Simulation summary

Q: What does r²SCAN+rVV10 with HSE06 band edges give for substitutional O on the P site in orthorhombic K₂AuP (space group Cmcm, orthorhombic) (under the most favorable growth conditions for the defect)?
A: The defect formation energy ΔHD,q (q = +1, EF = EV) is 1.63 eV.

Task: estimate the r²SCAN+rVV10 with HSE06 band edges result for substitutional N on the O site in orthorhombic tin monoxide (SnO) (space group Pmn2₁, orthorhombic) (under the most favorable growth conditions for the defect).
Answer: defect formation energy ΔHD,q (q = 0, EF = EV) 2.49 eV and defect formation energy ΔHD,q (q = -1, EF = EV) 2.71 eV

Task: estimate the r²SCAN+rVV10 with HSE06 band edges result for a Te antisite on the Se site in monoclinic Ba₂GeTe₂Se₂ (space group P2₁/m, monoclinic) (under the most favorable growth conditions for the defect).
Answer: defect formation energy ΔHD,q (q = +1, EF = EV) 0.37 eV, defect formation energy ΔHD,q (q = 0, EF = EV) 0.38 eV and defect formation energy ΔHD,q (q = -2, EF = EV) 3.61 eV

Task: estimate the r²SCAN with HSE06 band edges result for a native F interstitial in trigonal lithium hexafluorohafnate (Li₂HfF₆) (space group P-31m, trigonal) (under the most favorable growth conditions for the defect).
Answer: defect formation energy ΔHD,q (q = 0, EF = EV) 2.40 eV and defect formation energy ΔHD,q (q = -1, EF = EV) 5.21 eV

Task: estimate the r²SCAN+rVV10 with HSE06 band edges result for a native Te interstitial in tetragonal Al₂TeSe₂ (space group I4₁md, tetragonal) (under the most favorable growth conditions for the defect).
Answer: defect formation energy ΔHD,q (q = +3, EF = EV) 0.69 eV, defect formation energy ΔHD,q (q = +2, EF = EV) 0.36 eV, defect formation energy ΔHD,q (q = 0, EF = EV) 1.14 eV, defect formation energy ΔHD,q (q = -1, EF = EV) 3.63 eV and defect formation energy ΔHD,q (q = -2, EF = EV) 6.51 eV

Q: What does r²SCAN+rVV10 with HSE06 band edges give for As on Se's site in Bi4(P2Se6)3 (space group P-1) (site 2i at 0.39 0.83 0.93, in the growth that favours it most)?
A: The defect formation energy ΔHD,q (q = +1, EF = EV) is 0.75 eV, the defect formation energy ΔHD,q (q = 0, EF = EV) is 1.33 eV and the defect formation energy ΔHD,q (q = -1, EF = EV) is 2.00 eV.

Q: What does r²SCAN with HSE06 band edges give for substitutional Na on the Ca site in orthorhombic calcium diselenite (CaSe₂O₅) (space group Pbca, orthorhombic) (under the most favorable growth conditions for the defect)?
A: The defect formation energy ΔHD,q (q = +2, EF = EV) is 0.62 eV, the defect formation energy ΔHD,q (q = 0, EF = EV) is 1.09 eV and the defect formation energy ΔHD,q (q = -1, EF = EV) is 2.26 eV.

Q: What does r²SCAN+rVV10 with HSE06 band edges give for a Sb antisite on the Al site in orthorhombic GaAl₄Sb₅ (space group Imm2, orthorhombic) (Wyckoff position 4d (0, 0.4, 0.0), growth conditions most favorable for the defect)?
A: The defect formation energy ΔHD,q (q = +2, EF = EV) is 0.34 eV, the defect formation energy ΔHD,q (q = +1, EF = EV) is 0.78 eV, the defect formation energy ΔHD,q (q = 0, EF = EV) is 1.64 eV, the defect formation energy ΔHD,q (q = -1, EF = EV) is 3.15 eV, the defect formation energy ΔHD,q (q = -2, EF = EV) is 4.74 eV and the defect formation energy ΔHD,q (q = -3, EF = EV) is 6.97 eV.

Task: estimate the r²SCAN+rVV10 with HSE06 band edges result for a C vacancy in orthorhombic C₁₄H₁₂Ag₂N₈S₂ (space group Aea2, orthorhombic) (8b site (0.03, 0.22, 0.34), in equilibrium with the compound's decomposition products).
Answer: defect formation energy ΔHD,q (q = 0, EF = EV) 1.55 eV

Q: What does r²SCAN with HSE06 band edges give for Ge on Sb's site in NbFeSb (space group F-43m) (in the growth that favours it most)?
A: The defect formation energy ΔHD,q (q = 0, EF = EV) is 1.24 eV and the defect formation energy ΔHD,q (q = -1, EF = EV) is 1.24 eV.

Q: What does r²SCAN with HSE06 band edges give for a Bi vacancy in trigonal BiSnSbO₆ (space group P312, trigonal) (under the most favorable growth conditions for the defect)?
A: The defect formation energy ΔHD,q (q = +1, EF = EV) is 6.46 eV, the defect formation energy ΔHD,q (q = -2, EF = EV) is 7.33 eV and the defect formation energy ΔHD,q (q = -3, EF = EV) is 8.09 eV.

Task: estimate the r²SCAN+rVV10 with HSE06 band edges result for a native S interstitial in 1T-titanium disulfide (space group P-3m1, trigonal) (under the most favorable growth conditions for the defect) (remark: further charges may be stable).
Answer: defect formation energy ΔHD,q (q = +4, EF = EV) 0.06 eV, defect formation energy ΔHD,q (q = +2, EF = EV) 1.23 eV and defect formation energy ΔHD,q (q = 0, EF = EV) 1.66 eV

Task: estimate the r²SCAN with HSE06 band edges result for a native O interstitial in baddeleyite-type titanium dioxide (under the most favorable growth conditions for the defect).
Answer: defect formation energy ΔHD,q (q = +2, EF = EV) 1.38 eV, defect formation energy ΔHD,q (q = +1, EF = EV) 2.23 eV, defect formation energy ΔHD,q (q = 0, EF = EV) 3.50 eV, defect formation energy ΔHD,q (q = -1, EF = EV) 6.01 eV and defect formation energy ΔHD,q (q = -2, EF = EV) 7.75 eV

Task: estimate the r²SCAN with HSE06 band edges result for a vanadium antisite on the Zn site in tetragonal AgZnVO₄ (space group I-4, tetragonal) (in equilibrium with the competing phases the host would decompose into) (remark: further charges may be stable).
Answer: defect formation energy ΔHD,q (q = +1, EF = EV) 1.01 eV and defect formation energy ΔHD,q (q = 0, EF = EV) 3.87 eV

Task: estimate the r²SCAN with HSE06 band edges result for Ba on Sr's site in Ba3SrZn2W2O12 (space group R3m) (in the growth that favours it most) (remark: further charges may be stable).
Answer: defect formation energy ΔHD,q (q = 0, EF = EV) 0.04 eV

Q: What does r²SCAN+rVV10 with HSE06 band edges give for substitutional K on the Ba site in trigonal BaMg₂Bi₂ (space group P-3m1, trigonal) (under the most favorable growth conditions for the defect)?
A: The defect formation energy ΔHD,q (q = 0, EF = EV) is 0.38 eV and the defect formation energy ΔHD,q (q = -1, EF = EV) is 0.40 eV.